1. Zn₁₅Cd (space group P6̄m2, #187), pair: Cd Zn: a learned potential cost of the cheapest exchange of two atoms by a learned potential, in cells that it relaxed and DFT didn't -0.15 eV